First-principles data

Crystal  Symmetry  Functional  Calculated direct gap E_g^dir [eV]
tetragonal NaBH4  P4_2/nmc  HSE06+D3  7.64